Computed values

Mg₃B₇O₁₃F boracite / r²SCAN (remark: signs depend on the cell's orientation) / piezoelectric stress coefficient (e15) -0.09 C/m² / piezoelectric stress coefficient (e22) 0.20 C/m² / piezoelectric stress coefficient (e31) 0.06 C/m² / piezoelectric stress coefficient (e33) 0.52 C/m²
LiBrO₄·3H₂O (P6₃mc, #186) / r²SCAN+rVV10 and r²SCAN (remark: signs depend on the cell's orientation) / piezoelectric stress coefficient (e15) 0.01 C/m² / piezoelectric stress coefficient (e31) -0.06 C/m² / piezoelectric stress coefficient (e33) -0.13 C/m²
catangasite (Ca₃Ga₃TaSi₂O₁₄) / r²SCAN (remark: signs depend on the cell's orientation) / piezoelectric stress coefficient (e11) -0.21 C/m² / piezoelectric stress coefficient (e14) -1.20 C/m² [experiment: piezoelectric coefficient e14 0.196 C/m² (langasite type, single crystal, 290 K)]
Cu₂ZnGeSe₂S₂ (Pmn2₁, #31) / r²SCAN (remark: signs depend on the cell's orientation) / piezoelectric stress coefficient (e15) 0.02 C/m² / piezoelectric stress coefficient (e24) 0.00 C/m² / piezoelectric stress coefficient (e31) 0.11 C/m² / piezoelectric stress coefficient (e32) 0.11 C/m² / piezoelectric stress coefficient (e33) -0.01 C/m²
alpha-Eu₂GeS₄ / r²SCAN and HSE06 (remark: signs depend on the cell's orientation) / piezoelectric stress coefficient (e34) -0.04 C/m² / piezoelectric stress coefficient (e36) -0.01 C/m²
SrCu₂SiS₄ (I4̄2m, #121) / r²SCAN (remark: signs depend on the cell's orientation) / piezoelectric stress coefficient (e14) -0.26 C/m² / piezoelectric stress coefficient (e36) -0.32 C/m²
Rb₃Ta(O₂)₄ (I4̄2m, #121) / r²SCAN (remark: signs depend on the cell's orientation) / piezoelectric stress coefficient (e14) -0.10 C/m² / piezoelectric stress coefficient (e36) -0.36 C/m²
Ga4SnO7 (Pmn21) / r²SCAN (remark: signs depend on the cell's orientation) / piezoelectric stress coefficient (e15) -0.15 C/m² / piezoelectric stress coefficient (e24) -0.21 C/m² / piezoelectric stress coefficient (e31) -0.11 C/m² / piezoelectric stress coefficient (e32) -0.28 C/m² / piezoelectric stress coefficient (e33) -1.02 C/m²
YSi₃N₅ (P2₁2₁2₁, #19) / r²SCAN (remark: signs depend on the cell's orientation) / piezoelectric stress coefficient (e14) 1.16 C/m² / piezoelectric stress coefficient (e25) 0.66 C/m² / piezoelectric stress coefficient (e36) 0.32 C/m²
ZrAuIn (F4̄3m, #216) / r²SCAN (remark: signs depend on the cell's orientation) / piezoelectric stress coefficient (e14) 0.25 C/m²
BaCa₂SbAs (P4mm, #99) / r²SCAN+rVV10 and r²SCAN (remark: signs depend on the cell's orientation) / piezoelectric stress coefficient (e15) 0.00 C/m² / piezoelectric stress coefficient (e31) 0.13 C/m² / piezoelectric stress coefficient (e33) -0.56 C/m²
HgCd₂Te₃ (Cmc2₁, #36) / r²SCAN+rVV10 and r²SCAN (remark: signs depend on the cell's orientation) / piezoelectric stress coefficient (e15) -0.08 C/m² / piezoelectric stress coefficient (e24) -0.08 C/m² / piezoelectric stress coefficient (e31) -0.12 C/m² / piezoelectric stress coefficient (e32) -0.10 C/m² / piezoelectric stress coefficient (e33) 0.09 C/m²